## ReSrKH₉ (Pnma)
DFT (r2SCAN) results
permittivity at 633 nm (ε1): 1.4
permittivity at 633 nm (ε2): 3.2